Computed values

When AuRh$_2$Zr$_2$ (space group P4/mbm) is calculated with DFT-r2SCAN, the cell volume V is 179.3 Å³ and the number of atoms in the cell is 10.

We ran HSE06+D3 on SiTe (space group Cmc21) and found that its cell volume V (Z = 4) is 231.2 Å³ and its volume per atom is 28.90 Å³.

We ran DFT-r2SCAN on Pt$_6$Co$_5$Si (space group P-3m1) and found that its cell volume V (12 atoms) is 161.6 Å³.

When InGa4PN3Sb (space group Cm) is calculated with DFT-PBEsol, the cell volume V (20 atoms) is 328.1 Å³.

When CdSrC$_2$N$_4$ (space group Cmcm) is calculated with DFT-PBEsol, the cell volume V is 507.1 Å³ and the number of atoms in the cell is 32.

We ran SevenNet-0 (machine-learned potential) on Mg4ZnO5 (space group Immm) and found that its cell volume V is 194.9 Å³, its number of formula units Z is 2 and its volume per atom is 9.743 Å³.

When Al$_2$Ga$_2$N$_2$AsP (space group P2) is calculated with DFT-r2SCAN, the cell volume V is 124.7 Å³, the number of atoms in the cell is 8 and the volume per atom is 15.58 Å³.

When ThCu$_2$SrS$_4$ (space group P2/m) is calculated with DFT-r2SCAN, the cell volume V (Z = 1) is 189.2 Å³ and the volume per atom is 23.65 Å³.

We ran r2SCAN+rVV10 on EuBr$_3$·6H$_2$O (space group P2/c) and found that its cell volume V (44 atoms) is 536.4 Å³.

We ran DFT-r2SCAN on TaNiO$_4$ (space group I4$_1$md) and found that its cell volume V (Z = 4) is 254.5 Å³.

We ran DFT-r2SCAN on IrYbO$_3$ (space group Cmcm) and found that its cell volume V (20 atoms) is 223.4 Å³.

When ordered Ti$_5$Si$_{0.5}$Ge$_{0.5}$ (space group C2/m) is calculated with r2SCAN+D3(BJ)-ATM+SOC, the cell volume V (24 atoms) is 385.4 Å³.

When AlCu$_2$Ag (space group P4/mmm) is calculated with vdW-DF3-opt1, the cell volume V is 54.15 Å³, the number of atoms in the cell is 4 and the volume per atom is 13.54 Å³.

We ran DFT-r2SCAN on chalcopyrite AlCuSe$_2$ and found that its cell volume V is 345.9 Å³ and its number of formula units Z is 4.

We ran r2SCAN+rVV10 on SnRuCo$_2$ (space group Fm-3m) and found that its cell volume V is 220.9 Å³, its number of atoms in the cell is 16 and its volume per atom is 13.80 Å³.

We ran r2SCAN+rVV10 on InTlK$_2$Te$_4$ (space group I-42m) and found that its cell volume V is 545.8 Å³ and its number of formula units Z is 2.

We ran r2SCAN+D3(BJ) on BiI$_2$Br (space group P1) and found that its cell volume V (8 atoms) is 330.0 Å³.

We ran DFT-PBEsol on AgCuAu$_6$Sc$_4$ (space group I4mm) and found that its cell volume V (24 atoms) is 419.9 Å³.

We ran r2SCAN+U on PdNi$_2$Na$_3$O$_6$ (space group C2/m) and found that its cell volume V (Z = 2) is 248.4 Å³.

When Hg$_3$Ru$_9$B$_2$C (space group P-3m1) is calculated with DFT-PBE, the cell volume V is 212.0 Å³ and the number of formula units Z is 1.

When SbGa2NAs2 (space group Imm2) is calculated with DFT-PBEsol, the cell volume V is 246.9 Å³ and the number of formula units Z is 2.

We ran r2SCAN+SOC on A15 AuTa$_3$ and found that its cell volume V is 141.0 Å³ and its number of atoms in the cell is 8.

We ran DFT-PBEsol on B2 SbIn and found that its cell volume V (2 atoms) is 51.83 Å³.

When tetragonal PtS is calculated with DFT-PBEsol, the cell volume V (4 atoms) is 73.39 Å³.